Calculated properties

[r2SCAN] rosenhahnite (Ca3H2O10Si3): lattice thermal conductivity in its best direction at 300 K by the Boltzmann equation in r2SCAN = 4.07 W/(m K)